TaReSe4 (space group P-6m2, #187) was studied in optB88-vdW, where its unit cell volume equals 132.6 Å³ and its number of formula units Z equals 1. Ba8Co8O23 (space group Amm2, #38) was studied in r2SCAN, where its unit cell volume equals 1058 Å³ and its number of atoms in the cell equals 78. PtPdNi2Si4 (space group Pm, #6) was studied in PBE, where its unit cell volume equals 110.1 Å³, its number of formula units Z equals 1 and its volume per atom equals 13.76 Å³. Within SevenNet-l3i5 (machine-learned potential), ThPd2Si2 (space group I4/mmm) is found to have a unit cell volume (10 atoms) of 180.6 Å³. Within r²SCAN+rVV10, PtSbAs (space group P2_13, #198) is found to have a unit cell volume (12 atoms) of 242.6 Å³. Within MACE-MPA-0 (machine-learned potential), MgIn (space group P4/mmm) is found to have a unit cell volume (Z = 1) of 47.07 Å³ and a volume per atom of 23.54 Å³. AgFeRh4AlGa (space group I-4m2) was studied in PET-OMat-S (machine-learned potential), where its unit cell volume (Z = 4) equals 456.0 Å³. Within r2SCAN, Ba8SrGa2 (space group C2/m, #12) is found to have a unit cell volume of 1129 Å³, a number of formula units Z of 2 and a volume per atom of 51.31 Å³. Mg4La4BiAs3O2 (space group Amm2, #38) was studied in r2SCAN, where its unit cell volume (Z = 2) equals 601.6 Å³ and its volume per atom equals 21.48 Å³. SnCl2F (space group I4/mmm, #139) was studied in r2SCAN, where its unit cell volume equals 473.8 Å³ and its number of formula units Z equals 4. Within PBEsol, V4AuSiC2 (space group P-6m2) is found to have a unit cell volume (8 atoms) of 92.83 Å³ and a volume per atom of 11.60 Å³. MgMnInS4 (space group Imma, #74) was studied in r2SCAN, where its unit cell volume equals 588.0 Å³ and its number of formula units Z equals 4. Within r²SCAN+rVV10, Ni2MoTe6 (space group C2/m) (remark: not the ground state) is found to have a unit cell volume (18 atoms) of 443.8 Å³ and a volume per atom of 24.66 Å³. Within PBEsol, Rb2PbHfSe4 (space group P1, #1) is found to have a unit cell volume of 706.9 Å³ and a number of atoms in the cell of 24. Within r²SCAN+rVV10, P28S5 (space group Pc, #7) is found to have a unit cell volume (Z = 2) of 1429 Å³. CsMgI3 (space group P6_3/mmc, #194) was studied in r²SCAN+rVV10, where its unit cell volume (10 atoms) equals 400.7 Å³.